First-principles data

## Ni4PdW in F-43m, No. 216
PET-OMat-S (machine-learned potential) results
frequency of the lowest Γ-point optical mode (negative values denote imaginary frequencies): 80.79 cm-1

## AlAsGa2P2 in I-4m2, No. 119
GFN1-xTB (tight binding) results
frequency of the lowest Γ-point optical mode (negative values denote imaginary frequencies): 72.06 cm-1